* VAl12 intermetallic (Im-3): r2SCAN meta-GGA Curie point Tc 465 K, T_MFA 603 K, Curie–Weiss temperature 603 K, magnon bandwidth 400 meV
* NaMoF6 (C2/m): r2SCAN+U Curie point Tc 0.56 K, T_MFA 0.73 K, Curie–Weiss temperature 0.73 K, magnon bandwidth 0.66 meV, spin-wave stiffness coefficient 1.9 meV Å², micromagnetic exchange stiffness 0.01 pJ/m